V3WSe8 [#8]
functional: rVV10
remark: other calculations of this phase find no net moment
total magnetic moment: 2.25 μB/formula unit